r2SCAN+U predicts that MnNa2Ni2O6 (C2/m) has a m_e*[010] of 2.2 mₑ, an effective electron mass at 4° to the ab-plane normal of 6.1 mₑ and an electron effective mass m_e* at 4° from a of 23 mₑ.

r2SCAN+rVV10 gives NpRa2S6 (P42/nmc) an ab-plane effective electron mass of 2.5 mₑ.

r2SCAN predicts that Sr3C3H2 (Cmcm) has an electron effective mass along c of 0.37 mₑ, a conduction-band effective mass along a of 0.78 mₑ and a m_e*[010] of 1.2 mₑ.

r2SCAN predicts that NaBrF2 (P63/mmc) has an ab-plane effective electron mass of 1.4 mₑ and an electron effective mass along c of 0.50 mₑ.

r2SCAN+rVV10 predicts that C11H11BrO2S (P-1) has a conduction-band effective mass at 13° from the c axis of 2.1 mₑ, an electron effective mass m* along a direction tilted 15° from the reciprocal axis b* of 3.7 mₑ and an electron effective mass m_e* at 24° from a of 13 mₑ.

r2SCAN+rVV10 gives HgUO4 (Cmmm) a conduction-band effective mass along a of 5.0 mₑ, an electron effective mass along c of 6.8 mₑ and a m_e*[010] of 22 mₑ.

r2SCAN gives F7GeLa (P21/c) an electron effective mass m_e* at 4° from a of 43 mₑ and a m_e*[010] of 49 mₑ.

r2SCAN predicts that CaGaO4Tl (Cmcm) has an electron effective mass along c of 0.20 mₑ, a m_e*[010] of 0.31 mₑ and a conduction-band effective mass along a of 0.41 mₑ.